DFT results

With r²SCAN, we obtain for V4CoNi3Cu4 in P2/m a cell volume of 278.2 Å³, a number of formula units Z of 2 and a volume per atom of 11.59 Å³.
Calculations on hexagonal hafnium diselenide (HfSe2) in P63/mmc, #194 with rev-vdW-DF2 yield a unit cell volume of 151.8 Å³ and a number of formula units Z of 2.
Calculations on rock-salt HfC in Fm-3m with r²SCAN yield a cell volume V (Z = 4) of 99.93 Å³.
With rVV10, we obtain for trigonal Ti4SnS5Se5 in P3m1, #156 a unit cell volume (15 atoms) of 329.6 Å³.
Calculations on tetragonal zirconium silicate (ZrSiO4) in I41/amd, #141 with r2SCAN+rVV10 yield a cell volume (24 atoms) of 261.1 Å³.
Calculations on trigonal Ca2H3Br in P-3m1, #164 with PBEsol yield a cell volume V of 86.49 Å³ and a number of atoms in the cell of 6.
Calculations on tetragonal La6ZnInC2 in P4/mmm, #123 with PBEsol yield a cell volume V (Z = 1) of 271.2 Å³.
Calculations on hexagonal Zn4SeS3 in P63mc, #186 with r²SCAN yield a unit cell volume of 325.6 Å³ and a number of formula units Z of 2.
Calculations on orthorhombic RbKHfTaON3 in Pbca, #61 with r²SCAN yield a conventional cell volume (Z = 8) of 1217 Å³ and a volume per atom of 19.01 Å³.
Calculations on Sc6Pd3Li2Ag in Immm with SevenNet-0 (machine-learned potential) yield a unit-cell volume (24 atoms) of 455.1 Å³ and a volume per atom of 18.96 Å³.
Calculations on orthorhombic Rh3IrW2O12 in Cmm2, #35 with r2SCANh yield a unit cell volume (Z = 2) of 386.6 Å³.
Calculations on rhombohedral SrPtZn2 in R3m, #160 with LDA yield a unit-cell volume (hexagonal axes) of 255.1 Å³ and a number of atoms in the cell of 12.
Calculations on tetragonal Au4HfS4 in I-42m, #121 with PBEsol yield a cell volume V of 396.1 Å³ and a number of formula units Z of 2.
With r²SCAN, we obtain for monoclinic Ni5PdB6 in Cm, #8 a unit cell volume (24 atoms) of 219.2 Å³.
Calculations on Al5As4Sb in R3m with PBEsol yield a cell volume (hexagonal axes) of 743.0 Å³, a number of atoms in the cell of 30 and a volume per atom of 24.77 Å³.
Calculations on β-mercury sulfide with SevenNet-0 (machine-learned potential) yield a volume of the conventional unit cell (Z = 4) of 217.1 Å³.
With r²SCAN, we obtain for Ac2InWO3N3 in R3 a unit-cell volume (hexagonal axes) of 427.2 Å³ and a number of formula units Z of 3.
Calculations on Ce4N2Se3 in C2/c with PBEsol yield a cell volume of 797.0 Å³ and a number of formula units Z of 4.
Calculations on rhombohedral TlFeF6 in R-3, #148 with PBE0 yield a cell volume V (hexagonal axes, Z = 3) of 369.4 Å³.
Calculations on monoclinic Pb4AtI7 in Cm, #8 with r2SCAN+rVV10 yield a volume of the conventional unit cell (Z = 2) of 1025 Å³ and a volume per atom of 42.70 Å³.
Calculations on LiIrS2 in R-3m with r2SCAN+D3(BJ) yield a cell volume (hexagonal axes) of 188.1 Å³ and a number of atoms in the cell of 12.
With r²SCAN, we obtain for orthorhombic PrTiN2 in Pnma, #62 a cell volume of 213.1 Å³ and a number of atoms in the cell of 16.
Calculations on hexagonal Co5PtCu6 in P-62m, #189 with PBEsol yield a unit-cell volume of 136.1 Å³, a number of atoms in the cell of 12 and a volume per atom of 11.34 Å³.
With r²SCAN, we obtain for orthorhombic PdGeS in Pbca, #61 a volume of the unit cell of 420.2 Å³, a number of formula units Z of 8 and a volume per atom of 17.51 Å³.
Calculations on orthorhombic Na2SiS3 in Cmc21, #36 with PBEsol yield a volume of the conventional unit cell of 568.9 Å³ and a number of atoms in the cell of 24.
Calculations on CoPdPt2Ni4Ge2Si2 in I4mm with r2SCAN+rVV10 yield a unit cell volume of 301.4 Å³, a number of formula units Z of 2 and a volume per atom of 12.56 Å³.
With r²SCAN, we obtain for tetragonal Fe8Ga in I4/mmm, #139 a unit cell volume of 215.5 Å³ and a number of formula units Z of 2.
With PBE, we obtain for tetragonal PaRuSbAs in P4/nmm, #129 a cell volume V of 166.6 Å³ and a number of formula units Z of 2.
Calculations on monoclinic Cu4Al2InBS8 in C2, #5 with PBEsol yield a conventional cell volume of 563.9 Å³, a number of atoms in the cell of 32 and a volume per atom of 17.62 Å³.
Calculations on CsMnOsO6 in P-31m with r²SCAN yield a volume of the conventional unit cell of 300.2 Å³ and a number of formula units Z of 2.
Calculations on tetragonal Ga3SbS4 in I4/mmm, #139 with PBEsol yield a volume of the conventional unit cell of 307.8 Å³ and a number of formula units Z of 2.
With r²SCAN, we obtain for tetragonal Co2Ni3Al4 in I4/mmm, #139 a cell volume V of 210.2 Å³ and a number of atoms in the cell of 18.